formula & space group & case & method & Ru Mössbauer shift δ (w.r.t. Ru metal) [mm/s] & Ru Mössbauer quadrupole coupling constant e²qQ [mm/s] & principal component of the electric field gradient at the ruthenium site [×10²¹ V/m²] & asymmetry parameter of the electric field gradient at Ru \\
\hline
Ta$_{4}$Nb$_{4}$Ru intermetallic & I4/mmm & Mössbauer signal from 99Ru nuclei & DFT (r2SCAN) & -0.01 & 0.62 & 7.96 & 0.00 \\
TiV$_{2}$Ru intermetallic & Immm & Mössbauer signal from 99Ru nuclei & DFT (r2SCAN) & 0.18 & -0.46 & -5.91 & 0.08 \\
calcium ruthenium iridium germanide (CaRuIrGe$_{2}$) & I$\bar{4}$m2 & Mössbauer signal from 99Ru nuclei & DFT (r2SCAN) & -0.53 & 0.17 & 2.24 & 0.00 \\
Ca$_{3}$Ru$_{2}$Zn$_{9}$ intermetallic & Immm & Mössbauer signal from 99Ru nuclei & DFT (r2SCAN) & -0.42 & 0.11 & 1.36 & 0.24 \\
Cs2RuCl6 & Fm-3m & 99Ru nuclear gamma resonance (NGR) spectrum & r2SCAN+rVV10 & -0.38 & 1.65 & 21.2 & 0.14 \\
YRuAl intermetallic & Pbcm & Mössbauer signal from 99Ru nuclei & DFT (r2SCAN) & -0.09 & 0.71 & 9.12 & 0.72 \\
yttrium ruthenium gallium silicide (Y$_{3}$RuGa$_{3}$Si$_{2}$) & P$\bar{6}$2m & Mössbauer signal from 99Ru nuclei & DFT (r2SCAN) & -0.36 & 0.21 & 2.67 & 0.00 \\
Ti2RuAl & P4/mmm & 99Ru Mössbauer spectrum & DFT (r2SCAN) & 0.06 & -0.12 & -1.49 & 0.00 \\
yttrium ruthenium bromide (Y$_{6}$RuBr$_{10}$) & P$\bar{1}$ & Mössbauer signal from 99Ru nuclei & r2SCAN+rVV10 & 0.57 & -1.65 & -21.3 & 0.13 \\
Hf$_{2}$Fe$_{3}$Ru intermetallic & P6$_{3}$/mmc & Mössbauer signal from 99Ru nuclei & DFT (r2SCAN) & 0.16 & -0.39 & -5.00 & 0.00 \\
Sc$_{4}$RuIr$_{2}$ intermetallic & R$\bar{3}$m & Mössbauer signal from 99Ru nuclei & DFT (r2SCAN) & -0.20 & 0.07 & 0.96 & 0.00 \\
NbMnRuAl intermetallic & F$\bar{4}$3m & Mössbauer signal from 99Ru nuclei & DFT (r2SCAN) & -0.10 & 0.10 & 1.31 & 0.00 \\
Y$_{8}$RuGa$_{2}$ intermetallic & C2/m & Mössbauer signal from 99Ru nuclei & DFT (r2SCAN) & 0.19 & -0.07 & -0.96 & 0.50 \\
scandium ruthenium germanide (Sc$_{3}$Ru$_{2}$Ge$_{3}$) & Cmcm & Mössbauer signal from 99Ru nuclei & DFT (r2SCAN) & -0.34 & -0.39 & -5.04 & 0.67 \\
Y$_{5}$RuRh$_{4}$ intermetallic & P4/mmm & Mössbauer signal from 99Ru nuclei & DFT (r2SCAN) & -0.18 & 0.22 & 2.80 & 0.00 \\
europium ruthenium germanide (EuRuGe) & P4/nmm & Mössbauer signal from 99Ru nuclei & DFT (r2SCAN) & -0.42 & 0.56 & 7.18 & 0.00 \\
silver copper ruthenium fluoride (AgCuRuF$_{6}$) & P4$_{2}$nm & Mössbauer signal from 99Ru nuclei & DFT (r2SCAN) & -0.62 & 1.00 & 12.9 & 0.99 \\
Sc$_{4}$Ru$_{2}$CuZn intermetallic & R$\bar{3}$m & Mössbauer signal from 99Ru nuclei & DFT (r2SCAN) & 0.14 & -0.02 & -0.26 & 0.00 \\
lanthanum ruthenium selenide (La$_{4}$RuSe$_{3}$) & P2/c & Mössbauer signal from 99Ru nuclei & r2SCAN+rVV10 & 0.55 & -0.93 & -11.9 & 0.00 \\
Sc$_{4}$RuRh$_{3}$ intermetallic & Pmmm & Mössbauer signal from 99Ru nuclei & DFT (r2SCAN) & -0.15 & -0.30 & -3.85 & 0.34 \\
barium ruthenium iridium boride (BaRuIrB$_{2}$) & I$\bar{4}$m2 & Mössbauer signal from 99Ru nuclei & DFT (r2SCAN) & -0.21 & 0.94 & 12.2 & 0.00 \\
GdRu$_{2}$Al$_{10}$ intermetallic & Cmcm & Mössbauer signal from 99Ru nuclei & DFT (r2SCAN) & -0.34 & 0.16 & 2.05 & 0.31 \\